First-principles data

Q: What does GGA-PBEsol give for InNi2Sn in P4/mmm?
A: The elastic constant C13 is 114.4 GPa, the elastic constant C33 is 163.3 GPa, the elastic constant C44 is 39.90 GPa, the intraband plasma frequency ω_p (isotropic average) is 5.921 eV, the intraband plasma frequency ω_p (E ∥ ab) is 5.812 eV and the ħω_p,c is 6.134 eV.